At the r2SCAN+rVV10 level, InAl2Sb3 (Cc) shows an upper limit of the phonon spectrum of 327 cm-1, a highest zone-centre LO frequency of 325 cm-1, a mean phonon frequency of 172 cm-1, a Debye temperature θD from the average phonon frequency of 330 K, a maximum phonon gap of 106 cm-1 and a vibrational energy at 0 K of 32.0 meV per atom.
At the HSE06 level, a Fe substitutional on Mo (Fe_Mo) in Ga2Mo2C (No. 194) (substitution level 1/16) shows a substitution energy E_sub of 0.72 eV.
According to r2SCAN with HSE06 band edges, antisite Zn on the Ga sublattice (Zn_Ga) in GaZnCuSe3 (No. 8) (under the most favorable growth conditions for the defect) (remark: further charges may be stable) has a midgap formation energy of -0.08 eV.
At the r2SCAN level, VAl (P21/m) (remark: The state that began with all its spins parallel has lost its moments, and lies 128 meV per spin above this order in r2SCAN, which is far less than parallel spins do in the model. So its spins don't follow the model, and none of these values can be relied on; may be wrong, to judge by measurements) shows a Neel temperature of 2170 K, a mean-field transition temperature TMF of 2800 K, an asymptotic Curie temperature of -1890 K, a width of the magnon spectrum of 817 meV and a speed of the fastest magnons of 230 km/s.
At the r2SCAN shifted to the HSE06 gap level, IrPdBa2O6 (No. 12) shows a calculated absorption onset energy minus bandgap of 0.12 eV, a photon energy at which the direct absorption coefficient reaches 10 μm⁻¹ of 1.82 eV, an α at 589 nm (direct transitions only) of 0.63 per μm and a photovoltaic efficiency limit of a 0.5 μm film from direct optical transitions of 21.7 %.
At the r2SCAN with HSE06 band edges level, interstitial Ga in β-Ga2Se3 (Cc) shows an emission linewidth at 300 K for hole capture by the +2 charge state of 0.38 eV.
According to r2SCAN, LaPd2PtSi (I4mm) has an electric field gradient (EFG) Vzz at lanthanum nuclei of 2.96 ×10²¹ V/m², an asymmetry parameter of the electric field gradient at La of 0.00, a La quadrupolar coupling magnitude of 14.7 MHz, a max. NQR freq. (La) of 3.16 MHz and an electric field gradient (EFG) Vzz at palladium nuclei of -3.63 ×10²¹ V/m².
At the DFT (HSE06) level, CuSr2F6 (No. 64) (start: HSE06) shows a bandgap of the HSE06 calculation used as input to G0W0 of 5.55 eV.
At the AM05 level, KSr2Nb3O10 (P4/mmm) shows an effective mass of electrons of 0.40 m₀.
According to r2SCAN+SOC, ordered CdTe0.8Se0.2 (No. 156) (remark: The undoped crystal's own electrons and holes change the coefficient by 10 μV/K or more up to 10¹⁹ per cm³ at 900 K, and the second set's often at heavier doping and lower temperature too. Those values hang on the gap, and on giving electrons and holes the same relaxation time. r2SCAN usually makes a gap too narrow. HSE06 gives these bands a gap of 0.89 eV) has an intrinsic Seebeck coefficient at 300 K of -475 μV/K, an intrinsic Seebeck coefficient at 600 K of -298 μV/K and an intrinsic Seebeck coefficient at 900 K of -209 μV/K.
According to r2SCAN, Ba3Si2B6O16 (No. 2) (T = 300 K) has a κL of 3.5 W/m·K, a lattice contribution to thermal conductivity in the isotopically pure limit of 3.5 W/m·K, a lattice thermal conductivity of a polycrystal with 100 nm grains of 2.7 W/m·K, a phonon thermal diffusivity of 1.6 mm²/s, a heat capacity at constant volume (Cv) of 2.11 MJ/(m³ K) and a heat-capacity-weighted phonon–phonon linewidth in per cent of frequency of 1.6.
At the r2SCAN+SOC level, holes in the valence band of As2SeS2 (No. 14) (remark: The undoped crystal's own electrons and holes change the coefficient by 10 μV/K or more up to 10¹⁸ per cm³ at 900 K, and the second set's often at heavier doping and lower temperature too. Those values hang on the gap, and on giving electrons and holes the same relaxation time. r2SCAN usually makes a gap too narrow. HSE06 gives these bands a gap of 1.80 eV) shows a Seebeck coefficient S at T = 900 K and doping concentration 1e+18 cm⁻³ of 707 μV/K, a Seebeck coefficient S at T = 900 K and doping concentration 1e+19 cm⁻³ of 520 μV/K, a Seebeck coefficient S at T = 900 K and doping concentration 1e+20 cm⁻³ of 325 μV/K and a Seebeck coefficient S at T = 900 K and doping concentration 1e+21 cm⁻³ of 145 μV/K.
According to HSE06, Hg2Os2LaC (No. 123) (remark: without LO-TO splitting) has a highest optical phonon frequency at Γ of 397 cm-1.
At the r2SCAN level, AuPd6Fe (No. 123) shows an electric field gradient (EFG) Vzz at iron nuclei of -1.08 ×10²¹ V/m² and an asymmetry parameter of the electric field gradient at Fe of 0.00.
At the r2SCAN level, TiNb2B4 (Immm) shows a ρλ along the worst axis of 19.9 ×10⁻¹⁶ Ω m².
At the HSE06 level, GaPd4La2As3 (No. 115) shows an average DOS within approximately ±0.4 eV of the Fermi level of 0.354 states/eV per atom.
According to r2SCAN+U+rVV10, CrAgTl2I6 (No. 146) has a Cr atomic magnetic moment μ(Cr) of 3.18 Bohr magnetons.
At the r2SCAN with HSE06 band edges level, O on N's site in α-P3N5 (C2/c) (site 8f at 0.13 0.36 0.19) shows an E(−/+) - E_VBM of 3.12 eV and an E_CBM - E(−/+) of 1.93 eV.
According to HSE06, ScYSbAsO8 (No. 119) has a calculated E_gap of 4.80 eV.
According to r2SCAN+rVV10 with HSE06 band edges, R-3m Al4C3(0001) on Cm ScAl3N4(010) [wurtzite (11-20)] has a barrier height for holes going from Al4C3 to ScAl3N4 of 1.41 eV and a barrier height for electrons going from ScAl3N4 to Al4C3 of -1.48 eV.
At the r2SCAN level, Fe7GaN2 (Fm-3m) shows a C_abs/V of a small sphere in water (400–700 nm) of 14 μm²/μm³ and a C_abs/V of a small sphere in water (700–1350 nm) of 5.7 μm²/μm³.
According to r2SCAN+rVV10, WLaO5 (No. 1) has a mass density of 7.54 g cm⁻³, an E_compound − E_competing phases of 78 meV per atom and a cohesive energy of the solid of 6.62 eV per atom.
At the r2SCAN level, the TiGa4O8(001) surface (No. 12) (outermost layer O, subsurface Ga, from the bulk band edges) shows a VBM depth below vacuum of 8.54 eV.
According to r2SCAN+U, a (01-12) slab of NiF3 (nickel trifluoride) (No. 148) (outermost layer F, subsurface 2 F) has a vertical relaxation of surface fluorine (negative towards the centre of the slab) of 0.02 Å.
According to r2SCAN, VSc3Mg2S8 (No. 166) has a pressure derivative of the band gap of -21.3 meV/GPa, a calculated band gap volume deformation potential of 1.65 eV, a calculated dE_g^dir/d ln V of 1.15 eV, a slope of ln(magnetic moment) vs. ln(volume) of 0.19 and an inverse volume compressibility of 77.4 GPa.
At the r2SCAN level, Pt2B (No. 70) shows an electric field gradient (EFG) Vzz at boron nuclei of -0.28 ×10²¹ V/m², an asymmetry parameter of the electric field gradient at B of 0.45, a B quadrupolar coupling magnitude of 0.272 MHz and a max. NQR freq. (B) of 0.141 MHz.
At the r2SCAN+rVV10 level, amorphous Ge0.46Te0.3Sb0.19As0.05 (remark: a learned potential made the glass) shows a ρ of 5.57 g cm⁻³.
At the r2SCAN+SOC level, In2S5 (Cc) shows an intrinsic Seebeck coefficient at 900 K of -600 μV/K.
According to r2SCAN+rVV10 with HSE06 band edges, a Tm(0001)/CsF(100) Schottky contact (remark: this method failed a lab check: a barrier's change between two metals on one substrate; 4f levels left out) has an Ec − EF at the interface of 0.760 eV and an EF − Ev at the interface of 6.59 eV.
According to r2SCAN, LaZnGe (I41md) has a Zn quadrupolar coupling magnitude of 7.82 MHz, a max. NQR freq. (Zn) of 2.31 MHz, an electric field gradient (EFG) Vzz at germanium nuclei of -5.49 ×10²¹ V/m², an asymmetry parameter of the electric field gradient at Ge of 0.32, a Ge quadrupolar coupling magnitude of 26.0 MHz and a max. NQR freq. (Ge) of 4.30 MHz.
At the r2SCAN+rVV10 level, the Al2Mg2Se5(0001) surface (No. 164) shows a surface formation energy of 0.12 J m-2.
At the PBEsol level, AgGaSe2O8 (C2/m) (-1% biaxial strain in the (001) plane) shows a min. optical phonon freq. at Γ (imag. as negative) of 38.43 cm-1.